We ran DFT (r2SCAN) on Ca4Hf4O11 [Pm] and found that its Kurtz–Perry effective second-harmonic generation coefficient dKP is 14.5 pm/V, its largest second-harmonic generation d coefficient for all-parallel polarisations is 20.6 pm/V and its Miller's delta is 0.197 pm/V.

We ran DFT (r2SCAN) on Zr₃SiO₈ [I-42m] and found that its Kurtz–Perry effective second-harmonic generation coefficient dKP is 3.22 pm/V, its largest second-harmonic generation d coefficient for all-parallel polarisations is 4.40 pm/V and its Miller's delta is 0.068 pm/V.

When TlTbP₂Se₆ [P2₁] is calculated with DFT (r2SCAN), the Kurtz–Perry effective second-harmonic generation coefficient dKP is 20.5 pm/V, the largest second-harmonic generation d coefficient for all-parallel polarisations is 39.5 pm/V and the Miller's delta is 0.074 pm/V.

We ran DFT (r2SCAN) on Rb₂Se₃ [Cmc2₁] and found that its Kurtz–Perry effective second-harmonic generation coefficient dKP is 167 pm/V, its largest second-harmonic generation d coefficient for all-parallel polarisations is 277 pm/V and its Miller's delta is 2.463 pm/V.